First-principles data

r2SCAN+rVV10 with HSE06 band edges run on orthorhombic GeSe(001) with a cubic ZnTe(110) overlayer finished: valence offset (film less substrate) = -0.441 eV, conduction offset (film less substrate) = 0.261 eV
r2SCAN+rVV10 with HSE06 band edges run on trigonal ThCu2P2(10-11) with a rhombohedral RbLaSe2(11-20) overlayer finished: valence offset (film less substrate) = -1.64 eV, conduction offset (film less substrate) = 0.88 eV
r2SCAN+rVV10 with HSE06 band edges run on tetragonal BaTiO3(210) with a cubic Rb2Te(110) overlayer, coincidence cell 2 finished: valence offset (film less substrate) = 1.30 eV, conduction offset (film less substrate) = 0.538 eV
r2SCAN+rVV10 with HSE06 band edges run on monoclinic Sr2B2O5(001) with a B2 TlCl(110) overlayer finished: valence offset (film less substrate) = 1.31 eV, conduction offset (film less substrate) = -2.59 eV
r2SCAN+rVV10 with HSE06 band edges run on hexagonal LaSeF(0001) with an orthorhombic Cu2ZnSiS4(010) overlayer finished: valence offset (film less substrate) = -0.971 eV, conduction offset (film less substrate) = -0.719 eV
r2SCAN+rVV10 with HSE06 band edges run on β-BaO2H2(10-1) with a C54 RuAl2(001) overlayer finished: valence offset (film less substrate) = 5.05 eV, conduction offset (film less substrate) = -0.839 eV
r2SCAN+rVV10 with HSE06 band edges run on F-43m TaRuSb(100) on F-43m InP(100), fit 2 finished: valence offset (film less substrate) = 0.352 eV, conduction offset (film less substrate) = 0.217 eV
r2SCAN+rVV10 with HSE06 band edges run on hexagonal WS2(0001) with a cubic Cu3VS4(110) overlayer finished: valence offset (film less substrate) = 0.63 eV, conduction offset (film less substrate) = 1.13 eV
r2SCAN+rVV10 with HSE06 band edges run on cubic InP(110) with a cubic pyrochlore Ca2Nb2O7(110) overlayer finished: valence offset (film less substrate) = -1.61 eV, conduction offset (film less substrate) = -0.0655 eV
r2SCAN+rVV10 with HSE06 band edges run on tetragonal HgCdTe2(100) [zincblende (110)] with a cubic CdTe(110) overlayer, coincidence cell 2 finished: valence offset (film less substrate) = -0.234 eV, conduction offset (film less substrate) = 0.625 eV
r2SCAN+rVV10 with HSE06 band edges run on tetragonal SnO2(100) with a distorted antiperovskite Ca3AsN(100) overlayer, coincidence cell 3 finished: valence offset (film less substrate) = 3.62 eV, conduction offset (film less substrate) = 2.40 eV
r2SCAN+rVV10 with HSE06 band edges run on cubic BaSnO3(100) with an orthorhombic BaCl2(100) overlayer finished: valence offset (film less substrate) = 0.240 eV, conduction offset (film less substrate) = 3.91 eV
r2SCAN+rVV10 with HSE06 band edges run on I4/mmm RbAgO(110) on P-1 HfZrO4(001) [baddeleyite (001)] finished: valence offset (film less substrate) = 0.58 eV, conduction offset (film less substrate) = -1.90 eV
r2SCAN+rVV10 with HSE06 band edges run on orthorhombic Sb2Se3(100) with a tetragonal SrWO4(001) overlayer finished: valence offset (film less substrate) = -2.66 eV, conduction offset (film less substrate) = 1.95 eV
r2SCAN+rVV10 with HSE06 band edges run on orthorhombic CaSnO3(001) with a cubic SrTiO3(110) overlayer, coincidence cell 3 finished: valence offset (film less substrate) = 0.443 eV, conduction offset (film less substrate) = -0.429 eV
r2SCAN+rVV10 with dielectric-dependent hybrid r2SCAN band edges run on tetragonal CuGaTe2(110) with a B3 AlSb(110) overlayer finished: valence offset (film less substrate) = -0.07 eV
r2SCAN+rVV10 with HSE06 band edges run on tetragonal CuInS2(103) with a tetragonal CuGaSe2(103) overlayer, coincidence cell 3 (remark: not checked against measurements) finished: valence offset (film less substrate) = 0.23 eV, conduction offset (film less substrate) = 0.41 eV
r2SCAN+rVV10 with HSE06 band edges run on tetragonal AgGaS2(110) with a cubic CdF2(111) overlayer finished: valence offset (film less substrate) = -3.60 eV, conduction offset (film less substrate) = -0.645 eV
r2SCAN+rVV10 with HSE06 band edges run on β-TeO3(10-11) with an α-CaF2(111) overlayer finished: valence offset (film less substrate) = -0.437 eV, conduction offset (film less substrate) = 5.91 eV
r2SCAN+rVV10 with HSE06 band edges run on orthorhombic NiFe2O4(011) [spinel (111)] with an orthorhombic CaH2(001) overlayer finished: valence offset (film less substrate) = 0.13 eV, conduction offset (film less substrate) = 1.74 eV
r2SCAN+rVV10 with HSE06 band edges run on Fm-3m NaCl(100) on I4/mmm Sm2O2Te(103), fit 2 (remark: 4f levels left out) finished: valence offset (film less substrate) = -3.83 eV, conduction offset (film less substrate) = 0.827 eV
r2SCAN+rVV10 with HSE06 band edges run on Fd-3m ZnCr2O4(100) on Fd-3m ZnGa2O4(100) finished: valence offset (film less substrate) = 1.29 eV, conduction offset (film less substrate) = 1.13 eV
r2SCAN+rVV10 with HSE06 band edges run on tetragonal CuGaSe2(110) with a monoclinic Cu2SiSe3(010) overlayer finished: valence offset (film less substrate) = 0.380 eV, conduction offset (film less substrate) = 0.430 eV
r2SCAN+rVV10 with HSE06 band edges run on trigonal SiO2(10-10) with a rhombohedral KYS2(10-14) overlayer finished: valence offset (film less substrate) = 2.14 eV, conduction offset (film less substrate) = -2.47 eV
r2SCAN+rVV10 with HSE06 band edges run on hexagonal WSe2(0001) with a rhombohedral Al4C3(0001) overlayer finished: valence offset (film less substrate) = 0.651 eV, conduction offset (film less substrate) = 1.38 eV
r2SCAN+rVV10 with HSE06 band edges run on hexagonal MoTe2(0001) with a hexagonal LiO(0001) overlayer finished: valence offset (film less substrate) = -0.0571 eV, conduction offset (film less substrate) = 3.10 eV
r2SCAN+rVV10 with HSE06 band edges run on cuprite Cu2O(110) with a SiC(110) (F-43m) overlayer finished: valence offset (film less substrate) = -0.25 eV, conduction offset (film less substrate) = 0.02 eV
r2SCAN+rVV10 with HSE06 band edges run on rhombohedral Ga2O3(01-12) with a monoclinic ScAl3N4(010) [wurtzite (11-20)] overlayer finished: valence offset (film less substrate) = 1.16 eV, conduction offset (film less substrate) = 1.57 eV
r2SCAN+rVV10 with HSE06 band edges run on cubic Rb2PbCl6(111) with a rhombohedral KPrO2(0001) overlayer (remark: 4f levels left out) finished: valence offset (film less substrate) = 1.40 eV, conduction offset (film less substrate) = 4.15 eV
r2SCAN+rVV10 with HSE06 band edges run on cubic CdTe(110) with a cubic BaO(100) overlayer finished: valence offset (film less substrate) = -0.66 eV, conduction offset (film less substrate) = 1.28 eV
r2SCAN+rVV10 with HSE06 band edges run on tetragonal Zr3GeO8(001) with a tetragonal Sr4P2O(001) overlayer finished: valence offset (film less substrate) = 2.78 eV, conduction offset (film less substrate) = -1.02 eV
r2SCAN+rVV10 with HSE06 band edges run on I-42m Cu2HgSiTe4(001) on P4mm BaTiO3(100) finished: valence offset (film less substrate) = 2.85 eV, conduction offset (film less substrate) = 0.257 eV